Simulation summary

At the r2SCAN meta-GGA level, TiPd2 [I4/mmm] shows a unscreened plasma energy of free electrons of 4.44 eV, a least unscreened plasma energy over polarisations of 3.26 eV, a lowest plasmon of 9.94 eV, a sunlight absorbed by an opaque piece of 47 %, a daylight through a 10 nm film of 19 % and a width of hyperbolic range of 0.00 eV.
According to r2SCAN meta-GGA, Ga1 Mg1 Pd5 [P4/mmm] has a resistivity times mean free path along worst axis of 14.1 ×10⁻¹⁶ Ω m².
According to r2SCAN meta-GGA, a (0001) slab of C14 MgIr2 (terminated by half a layer of Ir, with Mg beneath) has an outer atoms move out from slab middle (Ir) of 0.00 Å.
According to HSE12s, Al1 Mg2 Na1 Se4 [I-42m] (lattice fixed to that of NaMg2AlS4) has a calculated band gap of 4.00 eV.
According to r2SCAN+rVV10, Br2 Cl4 Hf1 K2 [C2/m] has an electron mass (at 3° from the normal to the bc plane) of 1.7 m_e, an electron mass (at 3° from c) of 3.5 m_e and an electron mass (along b) of 3.7 m_e.
According to phonons at Γ and the response to a field (r2SCAN+rVV10), CuGa3P2Se2 [P-4m2] (temperature: 300, bands: hse06, carriers: electrons, doping: 19) has a static permittivity, as AMSET was given it of 11.5 and a polar phonon's effective energy of 37 meV.
At the r2SCAN meta-GGA level, a (10-10) slab of Cu1 La3 S7 Sn1 [P6_3] (S-terminated, with S and La beneath) shows an outer atoms move out from slab middle (S) of -0.10 Å.
According to r2SCAN+rVV10 with HSE06 band edges, a film of BiInO3(100) [Pna2_1] on GaAs(110) [F-43m] has a valence offset (film less substrate) of -1.95 eV.
According to r2SCAN meta-GGA, La2Co2Ge2N [C2/m] has a volume of 18.2 Å³/atom.
At the r2SCAN meta-GGA level, a (11-22) slab of Cr2 Ge2 Ti1 Zr1 [P-62m] shows a surface energy of 1.77 J/m2.
At the DFT-LDA level, Ga1 Mn1 Ni1 [P6_3/mmc] shows a magnetic moment of 0.96 μB/atom.
At the r2SCAN with HSE06 band edges level, fluorine substituting for oxygen in O8 Sr2 Zr3 [C2/m] (crystallographic position 8j, x/a = 0.1, y/b = 0.22, z/c = 0.89) (remark: further charges may be stable) shows an emission width at 300 K (hole capture at charge 0) of 0.67 eV.